## Mg1 Nb2 Ni9 [P4/mmm, no. 123]
DFT (r2SCAN) results
volume-normalised absorption cross-section of a small spherical particle in water over 400–700 nm: 8.2 μm²/μm³
volume-normalised absorption cross-section of a small spherical particle in water over 700–1350 nm: 2.2 μm²/μm³

## Al1 Zn4 Zr5 [P4/mmm, no. 123]
DFT (r2SCAN) results
volume-normalised absorption cross-section of a small spherical particle in water over 400–700 nm: 13 μm²/μm³
volume-normalised absorption cross-section of a small spherical particle in water over 700–1350 nm: 4.4 μm²/μm³

## cubic Laves phase ScAl2
DFT (r2SCAN) results
volume-normalised absorption cross-section of a small spherical particle in water over 400–700 nm: 14 μm²/μm³
volume-normalised absorption cross-section of a small spherical particle in water over 700–1350 nm: 3.7 μm²/μm³

## Ir2 Sr1 Zn1 [R-3m, no. 166]
DFT (r2SCAN) results
volume-normalised absorption cross-section of a small spherical particle in water over 400–700 nm: 19 μm²/μm³
volume-normalised absorption cross-section of a small spherical particle in water over 700–1350 nm: 4.5 μm²/μm³

## ScNi7 [Fm-3m]
DFT (r2SCAN) results
volume-normalised absorption cross-section of a small spherical particle in water over 400–700 nm: 18 μm²/μm³
volume-normalised absorption cross-section of a small spherical particle in water over 700–1350 nm: 4.0 μm²/μm³

## Zr2CoNi [P-1]
DFT (r2SCAN) results
volume-normalised absorption cross-section of a small spherical particle in water over 400–700 nm: 13 μm²/μm³
volume-normalised absorption cross-section of a small spherical particle in water over 700–1350 nm: 4.2 μm²/μm³

## Cu2 La1 Ni1 [R3m, no. 160]
DFT (r2SCAN) results
volume-normalised absorption cross-section of a small spherical particle in water over 400–700 nm: 18 μm²/μm³
volume-normalised absorption cross-section of a small spherical particle in water over 700–1350 nm: 5.0 μm²/μm³

## In4 Sr1 [Cmcm, no. 63]
DFT (r2SCAN) results
volume-normalised absorption cross-section of a small spherical particle in water over 400–700 nm: 13 μm²/μm³
volume-normalised absorption cross-section of a small spherical particle in water over 700–1350 nm: 2.6 μm²/μm³

## Al7 Au1 Ca2 [P4mm, no. 99]
DFT (r2SCAN) results
volume-normalised absorption cross-section of a small spherical particle in water over 400–700 nm: 9.9 μm²/μm³
volume-normalised absorption cross-section of a small spherical particle in water over 700–1350 nm: 4.6 μm²/μm³

## Ge1 Mg1 Rh2 [P4/mmm, no. 123]
DFT (r2SCAN) results
volume-normalised absorption cross-section of a small spherical particle in water over 400–700 nm: 14 μm²/μm³
volume-normalised absorption cross-section of a small spherical particle in water over 700–1350 nm: 6.2 μm²/μm³

## Sb1 Se3 Sn2 [Immm, no. 71]
r2SCAN+rVV10 results
volume-normalised absorption cross-section of a small spherical particle in water over 400–700 nm: 9.8 μm²/μm³
volume-normalised absorption cross-section of a small spherical particle in water over 700–1350 nm: 3.6 μm²/μm³

## KIrPtGe2 [I-4m2]
DFT (r2SCAN) results
volume-normalised absorption cross-section of a small spherical particle in water over 400–700 nm: 15 μm²/μm³
volume-normalised absorption cross-section of a small spherical particle in water over 700–1350 nm: 4.6 μm²/μm³

## Fe3 Mn1 W2 [P63/mmc, no. 194]
DFT (r2SCAN) results
volume-normalised absorption cross-section of a small spherical particle in water over 400–700 nm: 10 μm²/μm³
volume-normalised absorption cross-section of a small spherical particle in water over 700–1350 nm: 2.7 μm²/μm³

## Cu4 Mn1 Pt4 [I4/mmm, no. 139]
DFT (r2SCAN) results
volume-normalised absorption cross-section of a small spherical particle in water over 400–700 nm: 15 μm²/μm³
volume-normalised absorption cross-section of a small spherical particle in water over 700–1350 nm: 4.4 μm²/μm³

## Br1 Cl4 N1 Sc4 [C2/m, no. 12]
DFT (r2SCAN) results
volume-normalised absorption cross-section of a small spherical particle in water over 400–700 nm: 29 μm²/μm³
volume-normalised absorption cross-section of a small spherical particle in water over 700–1350 nm: 11 μm²/μm³

## P2 Pd7 Sn2 Sr1 [C2/m, no. 12]
DFT (r2SCAN) results
volume-normalised absorption cross-section of a small spherical particle in water over 400–700 nm: 22 μm²/μm³
volume-normalised absorption cross-section of a small spherical particle in water over 700–1350 nm: 7.2 μm²/μm³

## Au1 Ga2 Ir2 [P4/mbm, no. 127]
DFT (r2SCAN) results
volume-normalised absorption cross-section of a small spherical particle in water over 400–700 nm: 17 μm²/μm³
volume-normalised absorption cross-section of a small spherical particle in water over 700–1350 nm: 6.2 μm²/μm³

## La2Pd4CuSn3 [P-4m2]
DFT (r2SCAN) results
volume-normalised absorption cross-section of a small spherical particle in water over 400–700 nm: 25 μm²/μm³
volume-normalised absorption cross-section of a small spherical particle in water over 700–1350 nm: 7.8 μm²/μm³

## VMoCo6 [P-6m2]
DFT (r2SCAN) results
volume-normalised absorption cross-section of a small spherical particle in water over 400–700 nm: 5.8 μm²/μm³
volume-normalised absorption cross-section of a small spherical particle in water over 700–1350 nm: 1.8 μm²/μm³

## Bi1 La4 Te7 [P-4m2, no. 115]
r2SCAN+rVV10 results
volume-normalised absorption cross-section of a small spherical particle in water over 400–700 nm: 11 μm²/μm³
volume-normalised absorption cross-section of a small spherical particle in water over 700–1350 nm: 14 μm²/μm³

## As2 La6 P3 Se1 [C2/m, no. 12]
r2SCAN+rVV10 results
volume-normalised absorption cross-section of a small spherical particle in water over 400–700 nm: 9.9 μm²/μm³
volume-normalised absorption cross-section of a small spherical particle in water over 700–1350 nm: 2.9 μm²/μm³

## V5 Zn1 [Cmmm, no. 65]
DFT (r2SCAN) results
volume-normalised absorption cross-section of a small spherical particle in water over 400–700 nm: 12 μm²/μm³
volume-normalised absorption cross-section of a small spherical particle in water over 700–1350 nm: 5.4 μm²/μm³

## LaYNiCu [F-43m]
DFT (r2SCAN) results
volume-normalised absorption cross-section of a small spherical particle in water over 400–700 nm: 19 μm²/μm³
volume-normalised absorption cross-section of a small spherical particle in water over 700–1350 nm: 8.8 μm²/μm³

## Pd5AuIn2 [Pbam]
DFT (r2SCAN) results
volume-normalised absorption cross-section of a small spherical particle in water over 400–700 nm: 17 μm²/μm³
volume-normalised absorption cross-section of a small spherical particle in water over 700–1350 nm: 3.6 μm²/μm³